At the r2SCAN level, Y5BSe4 (I4/m, No. 87) shows a states at the Fermi level per eV per atom of its element (Y 4d) of 0.51, a states at the Fermi level per eV per atom of its element (B 2p) of 0.14 and a states at the Fermi level per eV per atom of its element (Se 4p) of 0.052.

According to r2SCAN, Mg2Pd2Al3 (C2/m, No. 12) has an absorption of a small sphere in water (400 to 700 nm) of 17 μm²/μm³ and an absorption of a small sphere in water (700 to 1350 nm) of 5.0 μm²/μm³.

According to r2SCAN+rVV10 with HSE06 band edges, F-43m YPtSb(100) on Fm-3m MgO(100) has a valence offset (film less substrate) of 3.67 eV and a conduction offset (film less substrate) of -2.39 eV.

At the r2SCAN+SOC level, holes in K2ReH9 (P-62m) (remark: The holes are so heavy that they may hop rather than move in bands, which the calculation assumes) shows a Seebeck coefficient at 300 K (doping 1e+18 per cm³) of 721 μV/K, a Seebeck coefficient at 300 K (doping 1e+19 per cm³) of 522 μV/K, a Seebeck coefficient at 300 K (doping 1e+20 per cm³) of 324 μV/K and a Seebeck coefficient at 300 K (doping 1e+21 per cm³) of 126 μV/K.

At the PBEsol level, V3Al (P4/mmm, No. 123) shows an elastic constant C13 of 120.0 GPa, an elastic constant C33 of 237.2 GPa, an elastic constant C44 of 73.34 GPa, a Poisson's ratio (Hill average) of 0.300, a longitudinal speed of sound in a polycrystal of 7.001 km/s and a transverse speed of sound in a polycrystal of 3.745 km/s.

At the r2SCAN with HSE06's shift level, Ge27As6Se40Te27 glass (remark: a learned potential made the glass; this method failed a lab check: Tauc gap, between like materials) shows a computed Tauc gap of 0.996 eV.

At the r2SCAN level, Zr2PdCu3In2 (P-4m2, No. 115) shows a states at the Fermi level of 0.24 per eV per atom.

At the r2SCAN+U shifted to the HSE06 gap level, CaLaFeVO6 (Pc, No. 7) shows a computed onset above band gap of 0.18 eV, an onset of direct absorption at 10 per μm of 3.20 eV, a direct absorption at 589 nm of 0.00 per μm and an efficiency of an ideal solar cell 0.5 μm thick by direct absorption of 10.3 %.